Calculations on EuC2 (I4/mmm) with r²SCAN yield a hull distance of 37 meV atom⁻¹, an atomisation energy per atom of 5.99 eV atom⁻¹, a N(EF) of 0.82 per eV per atom, a bare electronic specific heat coefficient γ of 5.79 mJ/(mol K²) and a ρ_calc of 5.82 g/cc.
With r²SCAN, we obtain for FeZn₂ (Cmcm) a hull distance of 8 meV atom⁻¹, an atomisation energy per atom of 2.56 eV atom⁻¹, a N(EF) of 0.31 per eV per atom, a bare electronic specific heat coefficient γ of 2.16 mJ/(mol K²) and a ρ_calc of 7.91 g/cc.
Calculations on AlB2-type scandium diboride with r²SCAN with the coupling to phonons yield a r2SCAN electronic specific heat coefficient γ, including any spin-orbit correction of 2.62 mJ/(mol K²). As measured, ScB2 (P6/mmm) has a Sommerfeld coefficient of 2.199 mJ/(mol K²).
Calculations on YNi4Zn8 (I4/mmm) with r²SCAN, harmonic yield a harmonic vibrational entropy at 298 K from r2SCAN of 445 J/(mol K), a frequency of the top phonon branch at Γ at the r2SCAN level, ignoring LO-TO splitting of 291 cm^-1, a largest-magnitude imaginary frequency in the r2SCAN phonon spectrum (shown as negative, 0 if none) of 0 cm^-1, a r2SCAN frequency of the lowest optical mode at Γ (negative values denote imaginary frequencies) of 80 cm^-1, a r2SCAN phonon frequency averaged over all modes of 158 cm^-1 and a zero-point energy (r2SCAN) of 29.4 meV atom⁻¹.